Computed values

Formula & Symmetry & Theory & Remark & Net magnetic moment [μB per atom] \\
\hline
AgPdCl$_4$ & P$\bar{1}$ & r2SCAN+rVV10 & - & 0.00 \\
CaLa3Co & C2/m & r2SCAN & - & 0.04 \\
In$_7$Sb$_3$Te$_6$ & C2 & HSE06 & - & 0.00 \\
V3Se4 & C2/m & r2SCAN & - & 0.00 \\
C$_5$H$_9$Cl$_2$O$_3$V & C2/c & r2SCAN+rVV10 & - & 0.00 \\
Lu$_2$NiO$_4$ & P$\bar{1}$ & r2SCAN+U & the magnetic order is undecided & 0.29 \\
ordered Sr$_{0.75}$Ca$_{0.25}$Ag & Pm & r2SCAN & - & 0.00 \\
V$_2$Cr$_4$Ga$_3$C$_3$ & C2/c & r2SCAN & - & 0.00 \\